When Mn$_{12}$P$_{7}$ [P$\bar{6}$, hexagonal] is calculated with DFT (r2SCAN), the E above hull is 16 meV per atom, the cohesive energy is 3.83 eV per atom, the electronic DOS g(E$_{F}$) is 0.45 per eV per atom, the unrenormalized Sommerfeld coefficient γ$_{0}$ is 20.1 mJ/(mol K²) and the density is 6.32 g/cm3.
When antimony sulfobromide (SbSBr) [Pnma, orthorhombic] is calculated with r²SCAN+rVV10, the heat capacity at constant volume (50 K) is 31.8 J/(mol K), the heat capacity at constant volume (100 K) is 51.9 J/(mol K), the heat capacity at constant volume (200 K) is 66.6 J/(mol K), the heat capacity at constant volume (298 K) is 70.8 J/(mol K), the heat capacity at constant volume (600 K) is 73.8 J/(mol K) and the heat capacity at constant volume (1000 K) is 74.4 J/(mol K).
We ran r²SCAN+rVV10 on a-Si$_{29.5}$Ca$_{13.9}$O$_{23.8}$N$_{32.8}$ (remark: a learned potential made the glass) and found that its phonon entropy at 300 K is 1.70 k_B per atom and its phonon zero-point energy is 95.5 meV per atom.
We ran PBEsol+DMFT on VAu [P4/mmm, tetragonal] (+1.5% uniaxial strain along [001]) and found that its Sommerfeld constant is 10.710 mJ/(mol K²).